First-principles data

formula & space group & theory & remark & result \\
\hline
K3CaHP2O8 & C2/m & r²SCAN & - & 46 component of the elastic stiffness tensor in Voigt notation -7.5 GPa \\
Pd4CuAg4 & I4/mmm & r²SCAN & - & 11 component of the elastic stiffness tensor in Voigt notation 223 GPa; 12 component of the elastic stiffness tensor in Voigt notation 82.2 GPa; 13 component of the elastic stiffness tensor in Voigt notation 123 GPa; 33 component of the elastic stiffness tensor in Voigt notation 176 GPa; 44 component of the elastic stiffness tensor in Voigt notation 65.0 GPa; 66 component of the elastic stiffness tensor in Voigt notation 23.1 GPa \\
Zn2Ga2O5 & R3m & r²SCAN & - & 11 component of the elastic stiffness tensor in Voigt notation 261 GPa; 12 component of the elastic stiffness tensor in Voigt notation 181 GPa; 13 component of the elastic stiffness tensor in Voigt notation 117 GPa; 33 component of the elastic stiffness tensor in Voigt notation 312 GPa; 44 component of the elastic stiffness tensor in Voigt notation 51.1 GPa; 14 component of the elastic stiffness tensor in Voigt notation 6.4 GPa \\
Yb(CH3ON)2(HCO2)3 & C2 & r²SCAN & - & 44 component of the elastic stiffness tensor in Voigt notation 14.4 GPa; 55 component of the elastic stiffness tensor in Voigt notation 12.1 GPa; 66 component of the elastic stiffness tensor in Voigt notation 24.2 GPa; 15 component of the elastic stiffness tensor in Voigt notation 0.6 GPa; 25 component of the elastic stiffness tensor in Voigt notation -0.4 GPa; 35 component of the elastic stiffness tensor in Voigt notation -1.0 GPa \\
BaCu2Te2Se6 & P-1 & r2SCAN+rVV10 & - & 45 component of the elastic stiffness tensor in Voigt notation -6.3 GPa; 46 component of the elastic stiffness tensor in Voigt notation -2.6 GPa; 56 component of the elastic stiffness tensor in Voigt notation 4.0 GPa \\
Ba2Ag3ZnGa4 & P-4m2 & r²SCAN & - & 11 component of the elastic stiffness tensor in Voigt notation 92.0 GPa; 12 component of the elastic stiffness tensor in Voigt notation 24.0 GPa; 13 component of the elastic stiffness tensor in Voigt notation 46.7 GPa; 33 component of the elastic stiffness tensor in Voigt notation 69.1 GPa; 44 component of the elastic stiffness tensor in Voigt notation 24.6 GPa; 66 component of the elastic stiffness tensor in Voigt notation 9.6 GPa \\
SnSi(PO4)2 & C2/m & r²SCAN & - & 11 component of the elastic stiffness tensor in Voigt notation 159 GPa; 12 component of the elastic stiffness tensor in Voigt notation 89.4 GPa; 13 component of the elastic stiffness tensor in Voigt notation 38.7 GPa; 22 component of the elastic stiffness tensor in Voigt notation 326 GPa; 23 component of the elastic stiffness tensor in Voigt notation 57.2 GPa; 33 component of the elastic stiffness tensor in Voigt notation 142 GPa \\
Sr2Ir2Si2B & C2/m & r²SCAN & - & 11 component of the elastic stiffness tensor in Voigt notation 171 GPa; 12 component of the elastic stiffness tensor in Voigt notation 46.5 GPa; 13 component of the elastic stiffness tensor in Voigt notation 15.5 GPa; 22 component of the elastic stiffness tensor in Voigt notation 183 GPa; 23 component of the elastic stiffness tensor in Voigt notation 49.5 GPa; 33 component of the elastic stiffness tensor in Voigt notation 99.6 GPa \\
GaMoO4 & I4_1md & r2SCAN+U & - & 11 component of the elastic stiffness tensor in Voigt notation 409 GPa; 12 component of the elastic stiffness tensor in Voigt notation 81.6 GPa; 13 component of the elastic stiffness tensor in Voigt notation 161 GPa; 33 component of the elastic stiffness tensor in Voigt notation 362 GPa; 44 component of the elastic stiffness tensor in Voigt notation 118 GPa; 66 component of the elastic stiffness tensor in Voigt notation 58.7 GPa \\
Cs3V5O14 & P31m & r²SCAN & - & 11 component of the elastic stiffness tensor in Voigt notation 119 GPa; 12 component of the elastic stiffness tensor in Voigt notation 64.6 GPa; 13 component of the elastic stiffness tensor in Voigt notation 20.9 GPa; 33 component of the elastic stiffness tensor in Voigt notation 30.9 GPa; 44 component of the elastic stiffness tensor in Voigt notation 17.1 GPa; 15 component of the elastic stiffness tensor in Voigt notation -2.0 GPa \\
K4Ni3O6 & P1 & r2SCAN+U & - & 44 component of the elastic stiffness tensor in Voigt notation 14.9 GPa; 55 component of the elastic stiffness tensor in Voigt notation 13.3 GPa; 66 component of the elastic stiffness tensor in Voigt notation 24.7 GPa; 14 component of the elastic stiffness tensor in Voigt notation 3.5 GPa; 15 component of the elastic stiffness tensor in Voigt notation 0.3 GPa; 16 component of the elastic stiffness tensor in Voigt notation -1.7 GPa \\
Cs2PbTa6Cl18 & R-3 & r²SCAN & - & 11 component of the elastic stiffness tensor in Voigt notation 35.2 GPa; 12 component of the elastic stiffness tensor in Voigt notation 11.0 GPa; 13 component of the elastic stiffness tensor in Voigt notation 15.5 GPa; 33 component of the elastic stiffness tensor in Voigt notation 43.1 GPa; 44 component of the elastic stiffness tensor in Voigt notation 14.8 GPa; 14 component of the elastic stiffness tensor in Voigt notation -2.0 GPa \\
Sr4Ta2O9 & P-3c1 & r²SCAN & - & 11 component of the elastic stiffness tensor in Voigt notation 201 GPa; 12 component of the elastic stiffness tensor in Voigt notation 112 GPa; 13 component of the elastic stiffness tensor in Voigt notation 54.1 GPa; 33 component of the elastic stiffness tensor in Voigt notation 149 GPa; 44 component of the elastic stiffness tensor in Voigt notation 34.2 GPa; 14 component of the elastic stiffness tensor in Voigt notation 9.4 GPa \\
scheelite-type yttrium orthovanadate & I4_1/a & r²SCAN & - & 11 component of the elastic stiffness tensor in Voigt notation 257 GPa; 12 component of the elastic stiffness tensor in Voigt notation 128 GPa; 13 component of the elastic stiffness tensor in Voigt notation 103 GPa; 33 component of the elastic stiffness tensor in Voigt notation 223 GPa; 44 component of the elastic stiffness tensor in Voigt notation 60.9 GPa; 66 component of the elastic stiffness tensor in Voigt notation 76.6 GPa \\
MgAg2Zn & I-4m2 & r²SCAN & - & 11 component of the elastic stiffness tensor in Voigt notation 97.6 GPa; 12 component of the elastic stiffness tensor in Voigt notation 90.6 GPa; 13 component of the elastic stiffness tensor in Voigt notation 67.7 GPa; 33 component of the elastic stiffness tensor in Voigt notation 126 GPa; 44 component of the elastic stiffness tensor in Voigt notation 52.4 GPa; 66 component of the elastic stiffness tensor in Voigt notation 65.0 GPa \\
Cu2NiGeS4 & C2 & r²SCAN & - & 11 component of the elastic stiffness tensor in Voigt notation 129 GPa; 12 component of the elastic stiffness tensor in Voigt notation 66.0 GPa; 13 component of the elastic stiffness tensor in Voigt notation 50.9 GPa; 22 component of the elastic stiffness tensor in Voigt notation 115 GPa; 23 component of the elastic stiffness tensor in Voigt notation 73.1 GPa; 33 component of the elastic stiffness tensor in Voigt notation 129 GPa \\
MgCuAu4 & C2/m & r²SCAN & - & 11 component of the elastic stiffness tensor in Voigt notation 167 GPa; 12 component of the elastic stiffness tensor in Voigt notation 130 GPa; 13 component of the elastic stiffness tensor in Voigt notation 108 GPa; 22 component of the elastic stiffness tensor in Voigt notation 139 GPa; 23 component of the elastic stiffness tensor in Voigt notation 123 GPa; 33 component of the elastic stiffness tensor in Voigt notation 142 GPa \\
Mn3Sn3Te2O16 & Cm & r2SCAN+U & - & 46 component of the elastic stiffness tensor in Voigt notation -3.5 GPa \\
CrV5(PO4)6 & P1 & r2SCAN+U & - & 24 component of the elastic stiffness tensor in Voigt notation 0.0 GPa; 25 component of the elastic stiffness tensor in Voigt notation 9.1 GPa; 26 component of the elastic stiffness tensor in Voigt notation -18.7 GPa; 34 component of the elastic stiffness tensor in Voigt notation -7.4 GPa; 35 component of the elastic stiffness tensor in Voigt notation -22.4 GPa; 36 component of the elastic stiffness tensor in Voigt notation 0.4 GPa \\
LaAgP4O12 & P2_1/c & r²SCAN & - & 44 component of the elastic stiffness tensor in Voigt notation 20.4 GPa; 55 component of the elastic stiffness tensor in Voigt notation 27.8 GPa; 66 component of the elastic stiffness tensor in Voigt notation 35.9 GPa; 15 component of the elastic stiffness tensor in Voigt notation 3.2 GPa; 25 component of the elastic stiffness tensor in Voigt notation 1.4 GPa; 35 component of the elastic stiffness tensor in Voigt notation 2.7 GPa \\
SmScSi & I4/mmm & r²SCAN & - & 11 component of the elastic stiffness tensor in Voigt notation 127 GPa; 12 component of the elastic stiffness tensor in Voigt notation 47.9 GPa; 13 component of the elastic stiffness tensor in Voigt notation 39.5 GPa; 33 component of the elastic stiffness tensor in Voigt notation 168 GPa; 44 component of the elastic stiffness tensor in Voigt notation 46.0 GPa; 66 component of the elastic stiffness tensor in Voigt notation 71.9 GPa \\
DyRu2SiC & Cmcm & r²SCAN & - & 44 component of the elastic stiffness tensor in Voigt notation 68.1 GPa; 55 component of the elastic stiffness tensor in Voigt notation 112 GPa; 66 component of the elastic stiffness tensor in Voigt notation 81.1 GPa \\
Sr4Pt2Al3 & C2/m & r²SCAN & - & 46 component of the elastic stiffness tensor in Voigt notation -9.1 GPa \\
ordered HfTe0.5Se1.5 & P-3m1 & r2SCAN+rVV10 & - & 11 component of the elastic stiffness tensor in Voigt notation 114 GPa; 12 component of the elastic stiffness tensor in Voigt notation 22.5 GPa; 13 component of the elastic stiffness tensor in Voigt notation 7.9 GPa; 33 component of the elastic stiffness tensor in Voigt notation 34.1 GPa; 44 component of the elastic stiffness tensor in Voigt notation 10.6 GPa; 14 component of the elastic stiffness tensor in Voigt notation 3.2 GPa \\
V6PtAu & Pm-3 & r²SCAN & - & 11 component of the elastic stiffness tensor in Voigt notation 372 GPa; 12 component of the elastic stiffness tensor in Voigt notation 88.2 GPa; 44 component of the elastic stiffness tensor in Voigt notation 79.9 GPa \\
TiNbPt2 & Cmmm & r²SCAN & - & 11 component of the elastic stiffness tensor in Voigt notation 394 GPa; 12 component of the elastic stiffness tensor in Voigt notation 157 GPa; 13 component of the elastic stiffness tensor in Voigt notation 92.1 GPa; 22 component of the elastic stiffness tensor in Voigt notation 406 GPa; 23 component of the elastic stiffness tensor in Voigt notation 162 GPa; 33 component of the elastic stiffness tensor in Voigt notation 427 GPa \\
body-centered orthorhombic beryllium hydride & - & r²SCAN & - & 11 component of the elastic stiffness tensor in Voigt notation 50.2 GPa; 12 component of the elastic stiffness tensor in Voigt notation 2.0 GPa; 13 component of the elastic stiffness tensor in Voigt notation 3.0 GPa; 22 component of the elastic stiffness tensor in Voigt notation 73.8 GPa; 23 component of the elastic stiffness tensor in Voigt notation 13.4 GPa; 33 component of the elastic stiffness tensor in Voigt notation 94.7 GPa \\
HfCo6Ge6 & P6/mmm & r²SCAN & - & 11 component of the elastic stiffness tensor in Voigt notation 324 GPa; 12 component of the elastic stiffness tensor in Voigt notation 93.5 GPa; 13 component of the elastic stiffness tensor in Voigt notation 117 GPa; 33 component of the elastic stiffness tensor in Voigt notation 446 GPa; 44 component of the elastic stiffness tensor in Voigt notation 92.9 GPa \\
La4RhGa12 & Im-3m & r²SCAN & - & 11 component of the elastic stiffness tensor in Voigt notation 141 GPa; 12 component of the elastic stiffness tensor in Voigt notation 44.3 GPa; 44 component of the elastic stiffness tensor in Voigt notation 53.7 GPa \\
Cs4Pr6OsI13 & C2/m & r2SCAN+rVV10 & - & 44 component of the elastic stiffness tensor in Voigt notation 10.2 GPa; 55 component of the elastic stiffness tensor in Voigt notation 7.9 GPa; 66 component of the elastic stiffness tensor in Voigt notation 10.7 GPa; 15 component of the elastic stiffness tensor in Voigt notation 1.6 GPa; 25 component of the elastic stiffness tensor in Voigt notation 0.9 GPa; 35 component of the elastic stiffness tensor in Voigt notation -0.1 GPa \\
K2RuO3(OH)2 & P2_12_12_1 & r²SCAN & - & 44 component of the elastic stiffness tensor in Voigt notation 12.3 GPa; 55 component of the elastic stiffness tensor in Voigt notation 17.3 GPa; 66 component of the elastic stiffness tensor in Voigt notation 11.1 GPa \\
Ge(BF4)2 & C2/m & r2SCAN+rVV10 & elastically unstable & 11 component of the elastic stiffness tensor in Voigt notation 73.2 GPa; 12 component of the elastic stiffness tensor in Voigt notation 15.4 GPa; 13 component of the elastic stiffness tensor in Voigt notation 47.7 GPa; 22 component of the elastic stiffness tensor in Voigt notation 50.4 GPa; 23 component of the elastic stiffness tensor in Voigt notation 31.7 GPa; 33 component of the elastic stiffness tensor in Voigt notation 118 GPa \\